We ran DFT (r2SCAN) on PtZnF6 (P-31c, no. 163) and found that its single-crystal elastic constant C11 is 72.6 GPa, its single-crystal elastic constant C12 is 30.4 GPa, its single-crystal elastic constant C13 is 43.5 GPa, its single-crystal elastic constant C33 is 102 GPa, its single-crystal elastic constant C44 is 42.3 GPa and its single-crystal elastic constant C15 is -0.1 GPa. When ZnBiO3 (R3, no. 146) is calculated with DFT (r2SCAN), the single-crystal elastic constant C11 is 213 GPa, the single-crystal elastic constant C12 is 129 GPa, the single-crystal elastic constant C13 is 82.9 GPa, the single-crystal elastic constant C33 is 179 GPa, the single-crystal elastic constant C44 is 32.1 GPa and the single-crystal elastic constant C14 is 7.7 GPa. We ran r²SCAN+rVV10 on PbSe2 (lead diselenide) (Pnnm, no. 58) (remark: elastically unstable) and found that its single-crystal elastic constant C44 is -2.0 GPa, its single-crystal elastic constant C55 is 1.8 GPa and its single-crystal elastic constant C66 is 10.2 GPa. We ran DFT (r2SCAN) on PdRhCo4 (F-43m, no. 216) and found that its single-crystal elastic constant C11 is 304 GPa, its single-crystal elastic constant C12 is 161 GPa and its single-crystal elastic constant C44 is 90.7 GPa.